Calculated properties

r²SCAN gives corundum-type Ta<sub>2</sub>Mg<sub>4</sub>O<sub>9</sub> a net moment of 0.00 μB per atom.